Computed values

Crystal & Space group & Case & Method & Remark & Surface formation energy [J m⁻²] \\
\hline
orthorhombic CaPd$_4$P$_3$(100) slab & Pnma & - & DFT-r2SCAN & - & 0.61 \\
rock-salt mercuric selenide(210) slab & - & outermost layer a half-occupied layer of HgSe, subsurface HgSe & DFT-r2SCAN & - & 0.33 \\
rutile chromium dioxide(100) slab & - & 4.4-Å-thick slab & vdW-DF-cx & - & 1.37 \\
orthorhombic AuSn(001) slab & Pnma & 5.6-Å-thick slab & HSEsol & doubtful: it includes the strain energy of another functional's geometry & 0.65 \\
orthorhombic HgSiN$_2$(210) slab & Pna2$_1$ & - & DFT-r2SCAN & - & 1.33 \\
Heusler Co2FeGe & Fm-3m & (110) surface & DFT-r2SCAN & - & 1.99 \\
GaVO4 & Cmcm & (010) surface & DFT-r2SCAN & - & 0.61 \\
monoclinic MgSiAsP(20-1) slab & Cc & - & DFT-r2SCAN & - & 0.82 \\
orthorhombic ZrNbSi(102) slab & Pnma & - & DFT-r2SCAN & - & 2.39 \\
tetragonal TaCoAl$_2$(110) slab & P4/mmm & 6.0-Å-thick slab & DFT-r2SCAN & - & 2.25 \\
tetragonal Ti$_3$Os$_5$Ge$_2$(110) slab & P4/mbm & - & DFT-r2SCAN & perhaps lowered by a distortion & 1.87 \\
tetragonal strontium nickel molybdate(100) slab & I4/m & - & r2SCAN+U & - & 1.10 \\
tetragonal ScZrP$_2$(110) slab & P4/mmm & 7.9-Å-thick slab & HSE12s & doubtful: it includes the strain energy of another functional's geometry & 0.78 \\
tetragonal Sc$_2$NiGa$_8$(101) slab & P4/mmm & NSP calculation & DFT-r2SCAN & - & 1.14 \\
Mg2ZrN2 & P-3m1 & (10-13) surface & r2SCAN+rVV10 & - & 1.27 \\
rhombohedral Ga$_4$AlP$_3$As$_2$(11-20) slab & R3m & 3.9-Å-thick slab & MACE-MPA-0 (machine-learned potential) & - & 0.62 \\